Simulation summary

- CdZnO2 [R3m]: MACE-MPA-0+D3(BJ) (machine-learned potential) unit-cell volume (hexagonal axes, 12 atoms) 170.8 Å³
- NaCu3F7 [No. 15]: PET-OMat-S (machine-learned potential) unit-cell volume 551.6 Å³, number of atoms in the cell 44
- AgHgAsO4 [I-4]: DFT-r2SCAN unit-cell volume (14 atoms) 237.2 Å³
- AgIO4 [No. 88]: r2SCAN+rVV10 unit-cell volume 331.4 Å³, number of atoms in the cell 24, volume per atom 13.81 Å³
- Y4Te4I [No. 87]: DFT-r2SCAN unit-cell volume 575.5 Å³, number of formula units Z 2, volume per atom 31.97 Å³
- RbKCdTe2 [No. 119]: DFT-HSE06 unit-cell volume 400.4 Å³, number of formula units Z 2
- alpha-Sn [Fd-3m]: r2SCAN+rVV10 unit-cell volume 278.7 Å³, number of atoms in the cell 8, volume per atom 34.84 Å³
- Hg2Ge2AsP3 [No. 5]: DFT-r2SCAN unit-cell volume 369.6 Å³, number of formula units Z 2
- Ta2VN3 [P-62m]: MACE-MPA-0 (machine-learned potential) unit-cell volume 64.49 Å³, number of atoms in the cell 6
- Pt2B [No. 194]: B3LYP unit-cell volume (6 atoms) 80.04 Å³
- Cu2BeSiSe4 [No. 7]: DFT-r2SCAN unit-cell volume 315.0 Å³, number of atoms in the cell 16
- SrFe2(PO4)2·2H2O [No. 12]: r2SCAN+U unit-cell volume (38 atoms) 379.6 Å³
- InAgCu2 [No. 164]: SCAN unit-cell volume (4 atoms) 63.43 Å³
- BaSrTe2 [No. 166]: r2SCAN+D3(BJ)-ATM unit-cell volume (hexagonal axes) 481.7 Å³, number of formula units Z 3
- TlCu2HgBr6 [R-3]: r2SCAN+rVV10 unit-cell volume (hexagonal axes) 888.9 Å³, number of atoms in the cell 30
- CdZn5S6 [No. 156]: MACE-MPA-0+D3(BJ) (machine-learned potential) unit-cell volume (Z = 1) 244.5 Å³, volume per atom 20.37 Å³
- Zr2Mn [C2/m]: DFT-r2SCAN unit-cell volume 247.8 Å³, number of atoms in the cell 12
- Ca4PdPtAu2P4 [Imm2]: DFT-r2SCAN unit-cell volume 489.3 Å³, number of formula units Z 2
- Ba2Zn4BiP3 [No. 21]: DFT-PBEsol unit-cell volume (Z = 2) 431.2 Å³
- Pb2ZrSnO6 [P4/mmm]: DFT-PBE unit-cell volume (10 atoms) 143.5 Å³, volume per atom 14.35 Å³
- LiTcO4 [No. 216]: DFT-r2SCAN unit-cell volume (Z = 4) 594.5 Å³
- Y2PtTe [No. 166]: PET-MAD-S 1.6 (machine-learned potential) unit-cell volume (hexagonal axes) 329.0 Å³, number of atoms in the cell 12
- ScIn3O6 [No. 146]: SevenNet-0 (machine-learned potential) unit-cell volume (hexagonal axes, Z = 3) 389.2 Å³
- Co4ZnGaN2 [No. 187]: PET-OMat-S (machine-learned potential) unit-cell volume 83.17 Å³, number of atoms in the cell 8
- CsZn4Sb3 [No. 166]: DFT-r2SCAN unit-cell volume (hexagonal axes, 24 atoms) 680.4 Å³
- BiInTeO6 [No. 163]: DFT-r2SCAN unit-cell volume (Z = 2) 248.4 Å³
- IrRu2Co [P-6m2]: DFT-PBEsol unit-cell volume (4 atoms) 51.41 Å³
- Pd: HSEsol unit-cell volume 57.88 Å³, number of atoms in the cell 4
- TlH2AsO4 [No. 122]: DFT-r2SCAN unit-cell volume 442.6 Å³, number of atoms in the cell 32
- Au2Cd [Immm]: DFT (LDA) unit-cell volume (Z = 2) 104.0 Å³
- ordered Ga0.75Al0.25P [No. 160]: PET-OMat-S (machine-learned potential) unit-cell volume (hexagonal axes, 48 atoms) 1002 Å³, volume per atom 20.87 Å³
- MgAl2CGe [No. 156]: DFT-PBE unit-cell volume 78.87 Å³, number of atoms in the cell 5, volume per atom 15.77 Å³